Br6 Np1 Rb1 Tl1 [P-31c, trigonal] by r2SCAN+U → V_zz at the Br nucleus 13.0 ×10²¹ V/m², EFG asymmetry parameter η at the Br site 0.40, magnitude of the Br quadrupole coupling constant 96.7 MHz, highest pure quadrupole resonance frequency of bromine 49.6 MHz
rubidium lanthanum tungstate [C2/m, monoclinic] by r²SCAN → V_zz at the Rb nucleus -3.43 ×10²¹ V/m², EFG asymmetry parameter η at the Rb site 0.97, magnitude of the Rb quadrupole coupling constant 11.1 MHz, highest pure quadrupole resonance frequency of rubidium 6.34 MHz, V_zz at the La nucleus 5.09 ×10²¹ V/m², EFG asymmetry parameter η at the La site 0.96
B2 Rh5 Sc2 Ti1 [P4/mbm, tetragonal] by r²SCAN → V_zz at the Sc nucleus 1.23 ×10²¹ V/m², EFG asymmetry parameter η at the Sc site 0.88, magnitude of the Sc quadrupole coupling constant 6.56 MHz, highest pure quadrupole resonance frequency of scandium 1.29 MHz, V_zz at the Ti nucleus -0.52 ×10²¹ V/m², EFG asymmetry parameter η at the Ti site 0.00
RbNaCo2Cl6 [C2/c] by r2SCAN+U+rVV10 → V_zz at the Rb nucleus -1.47 ×10²¹ V/m², EFG asymmetry parameter η at the Rb site 0.47, magnitude of the Rb quadrupole coupling constant 4.76 MHz, highest pure quadrupole resonance frequency of rubidium 2.47 MHz, V_zz at the Na nucleus -1.26 ×10²¹ V/m², EFG asymmetry parameter η at the Na site 0.47
SnP4O12 [C2/c] by r²SCAN → V_zz at the Sn nucleus -7.65 ×10²¹ V/m², EFG asymmetry parameter η at the Sn site 0.06
Se4 Sn1 Zr1 [Pmn2_1, orthorhombic] by r2SCAN+rVV10 → V_zz at the Zr nucleus 3.75 ×10²¹ V/m², EFG asymmetry parameter η at the Zr site 0.60, magnitude of the Zr quadrupole coupling constant 16.0 MHz, highest pure quadrupole resonance frequency of zirconium 4.51 MHz, V_zz at the Sn nucleus 6.06 ×10²¹ V/m², EFG asymmetry parameter η at the Sn site 0.14
CrSO4·3H2O [Cc] by r2SCAN+U → V_zz at the Cr nucleus -4.23 ×10²¹ V/m², EFG asymmetry parameter η at the Cr site 0.18, magnitude of the Cr quadrupole coupling constant 15.3 MHz, highest pure quadrupole resonance frequency of chromium 7.71 MHz, V_zz at the S nucleus 1.60 ×10²¹ V/m², EFG asymmetry parameter η at the S site 0.09
Ba2 Cu1 Ga1 [P2_1/m, monoclinic] by r²SCAN → V_zz at the Cu nucleus -6.46 ×10²¹ V/m², EFG asymmetry parameter η at the Cu site 0.13, magnitude of the Cu quadrupole coupling constant 34.4 MHz, highest pure quadrupole resonance frequency of copper 17.2 MHz, V_zz at the Ga nucleus -5.33 ×10²¹ V/m², EFG asymmetry parameter η at the Ga site 0.41